Task: estimate the r2SCAN+rVV10 result for UPo₃ in P2₁/m (remark: One compound that might be among its lowest competing phases, U11Po20 (structure by analogy, space group P4, with 31 atoms in its primitive cell), went uncalculated, so the energy above the hull may be too low).
Answer: ΔE_hull 80 meV per atom

Q: What does r²SCAN give for Y₈PdGa₂ in C2/m?
A: The bulk modulus K is 55 GPa.

Task: estimate the r²SCAN result for Rb2KF6 in Pm.
Answer: cohesive energy 2.84 eV per atom and theoretical density 3.01 g cm⁻³

Q: What does r²SCAN give for Ca₂NiIr₃Ga₄ in P4̄m2 (remark: metallic, and in good metals electrons carry most of the heat)?
A: The Pugh's ratio B/G is 3.72, the longitudinal sound velocity vL is 4.25 km s⁻¹, the S-wave velocity VS is 1.89 km s⁻¹, the average sound velocity is 2.13 km s⁻¹, the θ_Debye is 243 K and the amorphous limit of the lattice thermal conductivity is 0.66 W/(m·K).

Q: What does LDA give for Sr₄PbSe₅ in I4/m (remark: doubtful: it includes the strain energy of another functional's geometry)?
A: The formation energy is -1.8 eV per atom.

Q: What does PBEsol+DMFT give for C38-type manganese aluminum germanide (uniaxial strain ∥ [100]: +1%)?
A: The maximum PM-phase persistent d-shell moment is 1.795 Bohr magnetons and the maximum equal-time d-shell moment is 2.485 Bohr magnetons.

Q: What does r2SCAN+rVV10 give for CsVSe2S in P-1?
A: The computed lowest direct bandgap is 0.59 eV.

Task: estimate the r2SCAN+rVV10 result for Ba2ZnHfS5 in Cmc21 (at 600 K).
Answer: median speed of the phonons responsible for heat conduction along the hardest heat-flow direction 1.7 km s⁻¹ and median lifetime of phonons carrying heat along the worst-conducting direction 13 ps